When amorphous FeCoP (atomic ratio Fe:Co:P = 60:17:23) is calculated with DFT (r2SCAN) (remark: a learned potential made the glass; this method failed its lab check), the vibrational thermal conductivity at 300 K is 0.86 W/(m K).
We ran DFT (r2SCAN) on amorphous Co₆₅Fe₂₃Zr₆B₆ (remark: a learned potential made the glass; this method failed its lab check) and found that its vibrational thermal conductivity at 300 K is 0.90 W/(m K).